We ran r2SCAN+rVV10 with independent particles and HSE06's gap, where absorption reaches 1 per μm on tetragonal Ag2 Cl8 Mn1 Na4 [I4/mmm, No. 139] (gap: HSE06, wavelength: 589, thickness: 500) (remark: 1.35 eV above the gap) and found that its E(α = 1 μm⁻¹) is 4.69 eV. We ran r2SCAN with independent particles and HSE06's gap, where absorption reaches 1 per μm on trigonal As1 Br1 Ga1 H1 [P3m1, No. 156] and found that its E(α = 1 μm⁻¹) is 1.99 eV. We ran r2SCAN with independent particles and HSE06's gap, where absorption reaches 1 per μm on monoclinic Ge2 S5 Tl2 [C2/c, No. 15] (gap: HSE06, wavelength: 589, thickness: 500) (remark: by direct transitions alone, 0.20 eV above the indirect gap) and found that its E(α = 1 μm⁻¹) is 3.13 eV.